* TbAsSe [Pnma]: r²SCAN 5d-projected local density of states at the Fermi level per eV per terbium atom 0.001, 4s-projected local density of states at the Fermi level per eV per arsenic atom 0.002, 4p-projected local density of states at the Fermi level per eV per arsenic atom 0.009, 4p-projected local density of states at the Fermi level per eV per selenium atom 0.002
* Co5Pd [#12]: r²SCAN 3d-projected local density of states at the Fermi level per eV per cobalt atom 0.73, 4d-projected local density of states at the Fermi level per eV per palladium atom 0.42